Crystal; Space group; Case; Functional; Remark; Result
trigonal GaCrMoTe₄; P3; -; r2SCAN+rVV10; -; "crystal density 6.41 g/cm^3; decomposition energy (negative if stable) 81 meV per atom; E_coh 3.56 eV atom⁻¹; electronic DOS g(E_F) 0.18 per eV per atom"
BiIn3S6; P21/m; (10-1) surface, ending in S over In and S, from the bulk band edges; HSE06 hybrid DFT; -; surface electron affinity χ 4.1 eV
CaRh6Bi4; P-6m2; -; r2SCAN meta-GGA; -; enthalpy of formation -0.2 eV atom⁻¹
LaHfSbO6; P312; -; HSE06+BSE; doubtful; "electron–hole binding energy of the lowest direct excitonic state 0.624 eV; index of refraction n at a wavelength of 589 nm accounting for electron-hole attraction 1.968"
tetragonal Cs₂Ca₂SbBi; P4mm; -; SCAN; doubtful; hole effective mass m_h* harmonically averaged over directions 2.389 m_0
trigonal SnTiSe₂Te₂; P3m1; -; rev-vdW-DF2; -; lowest ω_opt(Γ) (< 0 if imaginary) 20.32 cm⁻¹
orthorhombic BaSrMnSe₃; Pnma; -; r2SCAN+rVV10; -; "shear modulus 24.1 GPa; E-modulus 61.3 GPa; Poisson's ratio (μ) 0.27; crystal density 5.02 g/cm^3; K 44.2 GPa; universal anisotropic index 0.07"
orthorhombic Sr₂Pd₂Al; Fdd2; -; r2SCAN meta-GGA; -; electronic density of states at the Fermi level N(E_F) 0.54 per eV per atom
monoclinic Ca₆Bi₂P; P2₁/c; -; r2SCAN+rVV10; -; "saturation magnetization 0.038 T; electron spin polarisation at ε_F 50 %"
tetragonal YMg₄Ag₅; P4/mmm; -; r2SCAN meta-GGA; -; K_0 69 GPa
tetragonal Ni₃GeSe₄; I4̄2m; neutral interstitial Se (Seᵢ), 32-atom cell; DFT-LDA; doubtful: the cells may differ in a second way, such as a distortion that only some of them made, so their differences needn't come from the stated change; electronic density of states near the Fermi level (within about 0.4 eV) 0.621 states/eV per atom
cubic LiBr(110) on top of tetragonal CuGaSe₂(110); -; -; r2SCAN+rVV10 with HSE06 band edges; -; "barrier height for holes going from LiBr to CuGaSe₂ -2.53 eV; barrier height for electrons going from CuGaSe₂ to LiBr 2.24 eV"
triclinic ordered Ge₀.₀₆₂₅Si₀.₉₃₇₅; P1; -; r2SCAN meta-GGA; -; "convex hull distance ΔE_hull 2 meV per atom; E_coh 4.62 eV atom⁻¹; crystal density 2.52 g/cm^3"
MoP; P-6m2; Ru substituting for Mo, 1 in 27; r2SCAN-L; doubtful: it includes the strain energy of another functional's geometry; ΔE_sub 0.8 eV
Sn₃Zn on an a-Al₂O₃ substrate; -; -; r2SCAN with HSE06 band edges; "a learned potential made the glass; doubtful"; Schottky barrier to the valence band 4.28 eV
tetragonal In₄BiSb₂Se; I4̄2m; +1% biaxial strain in the (100) plane; HSE06 hybrid DFT; -; "electronic density of states near the Fermi level (within about 0.2 eV) 0.232 states/eV per atom; ΔE vs. the undeformed cell 0.948 meV per atom; average in-plane stress (tensile positive) 0.426 GPa"